- Sr2AgTe3 [Cmcm]: r²SCAN+rVV10 reflectivity at 450 nm 20 %, reflectivity at 550 nm 13 %, reflectivity at 633 nm 9 %, reflectivity at 650 nm 8 %
- Rb2LiGdCl6 [Fm-3m]: r²SCAN+rVV10 effective valence band density of states (300 K) 5.4e+20 cm⁻³, energy separation to the next valence band of the same spin 0.00 eV, depth of the opposite-spin valence-band top below the VBM 0.00 eV
- amorphous Te0.49Ge0.26S0.25: r²SCAN+rVV10 (remark: a learned potential made the glass; its conductivities tend to be high) Cahill–Pohl κ_min at 300 K 0.27 W/(m·K), κ_min (Cahill-Pohl, high-T limit) 0.28 W/(m·K), longitudinal elastic wave speed 2.36 km/s, shear wave speed 1.33 km/s
- Gd3CdAlS7(11-20) [P63], top layer Gd, then GdS3, S, Gd and S, from the bulk band edges: HSE surface ionisation energy 5.16 eV
- C12H16N2O5S [P-1]: r²SCAN+rVV10 formation enthalpy -0.37 eV/atom
- Mg4TiN4 [P-1], at 600 K: r²SCAN size of cubic forces relative to harmonic forces in per cent for classical thermal motion 19, 4ph percentage of the scattering rate of heat-carrying modes 8, percentage contribution of tunneling to thermal conductivity 15
- Cu2Sn2AsBiSb2 [C2]: PET-MAD-S 1.6 (machine-learned potential) shear modulus (VRH average) 14.60 GPa, VRH-averaged elastic modulus E 39.92 GPa, VRH Poisson's ratio 0.367, polycrystalline P-wave velocity 3.252 km/s, transverse elastic wave velocity in the polycrystal 1.489 km/s, Debye temperature from elastic wave velocities 164.3 K
- Ca6PbO8 [Fm-3m]: HSE calculated electronic band gap 3.35 eV
- amorphous La2O3, interstitial Al: HSE (remark: this method failed its lab check; a learned potential made the glass) σ of ε(+3/+1) − E_VBM over sites 0.24 eV
- C8H7NO6 [P21/m]: r²SCAN+rVV10 energy separation ΔE to the next valence band 0.00 eV
- Cs2CrI2Cl2 [Cmce]: r²SCAN+U+rVV10 shifted to the HSE06 gap index of refraction for a-polarized light (589 nm) 1.88, RI at 589 nm (along b) 1.85, refractive index n in the crystallographic c direction at λ = 589 nm 1.85
- K2PbCoO4 [I-4]: r²SCAN+U first-neighbor distance r(Co–O) 1.95 Å, first-neighbor distance r(Pb–O) 2.09 Å, first-neighbor distance r(K–O) 2.67 Å
- NaSn2(AsO4)3 [R-3c]: r²SCAN me* (∥ ab) 0.34 m_e, effective electron mass in the c direction 0.41 m_e
- 4H-SiC, W at the C position (W_C), site 2b at 1/3 2/3 0.44: DD-RSH-CAM (remark: further charges may be stable) acceptor ionization energy (0/-) 3.13 eV, (0/-) defect level below the bottom of the conduction band 0.23 eV
- NiSb2/c-BN (001) Schottky contact: r²SCAN interfacial energy γ 5.05 J/m^2
- K2Np2S5 [Cmce]: r²SCAN Js 0.31 T, spin polarization of the density of states at the Fermi level 100 %
- TiTaSb [I4/mmm]: SevenNet-0 (machine-learned potential) (remark: without LO-TO splitting) highest-frequency Γ mode without LO–TO splitting 191 cm^-1
- NbAl5 [R-3c]: AM05 DOS near EF (about ±0.4 eV) 0.328 states/eV per atom
- UOsB4 [Cmmm]: r²SCAN 6d orbital population per U atom (occupied states) 2.6, U 6d-band center vs. EF (occupied states) -4.94 eV, 5f orbital population per U atom (occupied states) 2.9, U 5f-band center vs. EF (occupied states) -1.09 eV, 5d orbital population per Os atom (occupied states) 6.6, Os 5d-band center vs. EF (occupied states) -3.95 eV
- Fe5Cr(PO4)6 [C2/m], double counting: following, bands: pbesol, kelvin: 600: PBEsol+DMFT at 600 K, paramagnetic paramagnetic DFT+DMFT gap 2.13 eV, largest screened local moment along one axis from paramagnetic DMFT 4.76 μ_B, largest equal-time local moment along one axis in DMFT 4.78 μ_B
- Ba2YGaO5 [P21/c]: r²SCAN electron effective mass in a direction tilted 7 degrees from the a axis 0.40 m_e, b-axis electron effective mass 0.60 m_e, electron effective mass at 7° from the normal to the ab plane 0.65 m_e
- CaAg3Al5 [Cmcm]: r²SCAN interband ε2 at 0.5 eV 58, interband ε2 at 0.75 eV 50, interband ε2 at 1 eV 45, interband ε2 at 1.25 eV 37, interband ε2 at 1.5 eV 37, interband ε2 at 2 eV 28
- TiV2O7 [P21/c], temperature: 300: Boltzmann equation in r²SCAN+U directionally averaged κL at 300 K (BTE, r2SCAN+U) 1.69 W/(m·K), lattice thermal conductivity along the least conductive direction at 300 K (BTE, r2SCAN+U) 1.31 W/(m·K), ratio of maximum to minimum directional lattice thermal conductivity at 300 K from the Boltzmann transport equation with r2SCAN+U 1.75, mode-averaged phonon linewidth normalized by frequency at 300 K in r2SCAN with a Hubbard U correction 4.5 %, fraction of the lattice thermal conductivity from wave-like tunneling at 300 K in r2SCAN with a Hubbard U correction 37 %
- HfGa2Ge [I4/mmm]: r²SCAN N_5d(EF) of Hf in states/(eV·Hf atom) 0.70, N_4s(EF) of Ga in states/(eV·Ga atom) 0.19, N_4p(EF) of Ga in states/(eV·Ga atom) 0.20, N_4s(EF) of Ge in states/(eV·Ge atom) 0.056, N_4p(EF) of Ge in states/(eV·Ge atom) 0.61
- Sc6Sn2O [P-3m1]: r²SCAN interband ε2 at 3 eV 11, interband ε2 at 5 eV 8.4
- CsDyCdTe3 [Cmcm]: r²SCAN+rVV10 first-neighbor distance r(Cd–Te) 2.79 Å, first-neighbor distance r(Dy–Te) 3.11 Å, first-neighbor distance r(Cs–Te) 3.81 Å
- Li2NpO4 [Pnma]: r²SCAN first-neighbor distance r(Li–O) 1.89 Å, first-neighbor distance r(Np–O) 1.89 Å
- trigonal Si3N4 (10-10) covered by Ca3GeO (121): r²SCAN+rVV10 with HSE06 band edges barrier height for holes going from Ca3GeO to Si3N4 2.65 eV, barrier height for electrons going from Si3N4 to Ca3GeO -2.89 eV
- Ca4BiNTe [Cmcm], holes: HSE06 + SOC thermopower at 300 K for a doping level of 1e+18 cm⁻³ 320 uV/K, thermopower at 300 K for a doping level of 1e+19 cm⁻³ 147 uV/K, thermopower at 300 K for a doping level of 1e+20 cm⁻³ 64 uV/K
- amorphous Al2O3, N on O's site, mean over sites: HSE (remark: this method failed its lab check; a learned potential made the glass) effective Hubbard correlation energy U of the defect in the 0 charge state 0.86 eV
- InGe2Te3 [Immm]: r²SCAN+rVV10 density of states at the Fermi level with spin-orbit coupling 0.35 per eV per atom
- ThIrSb [F-43m]: r²SCAN+rVV10 shifted to the HSE06 gap static refractive index n(0) 4.18, ε∞ 17.5, RI at 589 nm 4.91, absorption threshold for vertical transitions at α = 1 μm⁻¹ 1.22 eV, calculated absorption threshold measured from the band-gap energy 0.08 eV, absorption threshold for vertical transitions at α = 10 μm⁻¹ 1.75 eV